Simulation summary

| compound | symmetry | theory | computed bandgap [eV] |
|---|---|---|---|
| Ti4C2SSe | P-6m2 | HSE03+SOC | 0.00 |
| tin phosphide SnP | P-3m1 | hybrid DFT (HSE06) | 0.00 |